Crystal  Space group  System  Theory  Remark  Result
Hf2Co3NiSi4  P-4m2  -  r2SCAN meta-GGA  doubtful  orbital moment of the most magnetic element 0.016 μB
ThPu2Se3  C2/m  -  r²SCAN+rVV10  -  ⟨q_Bader⟩(Th) 1.75 e; ⟨q_Bader⟩(Pu) 1.36 e; ⟨q_Bader⟩(Se) -1.49 e
MgIrCu  Imma  -  r2SCAN meta-GGA  -  shortest Cu–Cu distance 2.42 Å; first-neighbor distance r(Ir–Cu) 2.52 Å; first-neighbor distance r(Mg–Ir) 2.90 Å
CaCr2O(PO4)2  Pnma  -  r²SCAN+U shifted to the HSE06 gap  -  index of refraction for a-polarized light (589 nm) 1.82; b-axis refractive index at 589 nm 1.83; nc(589 nm) 1.77
CaRh4Ge6  I-42m  -  r2SCAN meta-GGA  -  average Bader volume of Ca 13.1 Å3; average Bader volume of Rh 18.2 Å3; average Bader volume of Ge 17.7 Å3
Sr2C3  Fdd2  -  r2SCAN meta-GGA  elastically unstable  elastic constant C44 -3.4 GPa; elastic constant C55 13.8 GPa; elastic constant C66 45.8 GPa
BaCaAs2  P-6m2  +2% uniaxial strain along [1-100], other dimensions held  DFT (PBEsol)  -  lowest zone-centre optic mode frequency (negative when imaginary) 88.60 cm-1
TaAs(103) [I41md] on InF3(10-14) [R-3c]  -  -  r²SCAN+rVV10  this method failed a lab check: work of separation  interfacial work of separation 1.05 J/m2
Cr3Nb6O11  P-3m1  -  r²SCAN+U  -  average Bader volume of Cr 10.8 Å3; average Bader volume of Nb 12.1 Å3; average Bader volume of O 12.4 Å3
CuGa3O6  P2/c  -  r2SCAN meta-GGA  -  net spin moment 0.00 μB per atom
K2BaCr2O8  R-3m  conduction electrons  HSE06+SOC  -  (S²σ/τ)_max at T = 300 K 14 ×10¹⁰ W/(m K² s); (S²σ/τ)_max at T = 600 K 16 ×10¹⁰ W/(m K² s); (S²σ/τ)_max at T = 900 K 15 ×10¹⁰ W/(m K² s)
GeC (germanium carbide)  P63/mmc  -3.6% uniaxial strain along [0001]  HSE06 hybrid DFT  -  calculated minimum vertical band gap 0.953 eV
CsLi2F3  I4/mmm  -  SevenNet-l3i5 (machine-learned potential)  -  formation energy per atom -2.83 eV atom⁻¹
CuBe2GaSe4  I-42m  -  r2SCAN meta-GGA  -  electron polaron coupling constant α 0.419; e⁻ polaron binding energy 19 meV; electron polaron mass 0.49 m0; Fröhlich α (holes) 0.514; polaronic binding energy of a hole 24 meV; m* (hole polaron) 0.69 m0
NaLiPtO3  P21/m  -  r2SCAN meta-GGA  -  E above hull 87 meV/atom; atomisation energy per atom 4.15 eV atom⁻¹; crystal density 6.80 g/cm³; DFT+SOC formation energy -1.359 eV atom⁻¹
Ga2Te5 (digallium pentatelluride)  I4/m  Te vacancy (V(Te)), site 2a at 0 0 0, in the growth that favours it most  r²SCAN+rVV10 with HSE06 band edges  -  formation energy at the VBM for charge state -2 2.53 eV
PtSbAs  P21/c  (110) face, 8.8 Å film  r2SCAN meta-GGA  -  density of states N(E) averaged over approximately EF ± 0.2 eV 0.332 states/eV per atom
Lu3Sc3P2As3Sb  Cm  -  HSE12s  -  density of states N(E) averaged over approximately EF ± 0.4 eV 0.087 states/eV per atom
Sr3Fe2O6  R-3c  -  r²SCAN+U  -  E above hull 61 meV/atom; crystal density 5.31 g/cm³
CaNbF7  P21/m  (010) face, F termination above F and CaNbF3  r2SCAN meta-GGA  -  calculated surface electronic gap 5.02 eV
Ruddlesden–Popper Ba3Zr2O7  -  O vacancy (V(O)), site 2b at 0 0 0.5, in the growth that favours it most  r²SCAN with HSE06 band edges  further charges may be stable  formation energy at the VBM for charge state +2 -6.58 eV; formation energy at the VBM for charge state +1 -3.11 eV; formation energy at the VBM for charge state 0 1.29 eV
Ti2NbGe  P4/mmm  -  r2SCAN meta-GGA  -  cell volume per atom 16.4 Å³ per atom
P212121 BaSiO3(001) on R-3m KDyS2(10-14)  -  -  r²SCAN+rVV10 with HSE06 band edges  4f levels left out  valence band offset (BaSiO3 relative to KDyS2) -2.12 eV; conduction band offset (BaSiO3 relative to KDyS2) 1.18 eV
Pd3Sb2S2  I213  -  r2SCAN meta-GGA  -  imaginary dielectric function ε2 (interband only) at 3 eV 13; imaginary dielectric function ε2 (interband only) at 5 eV 5.4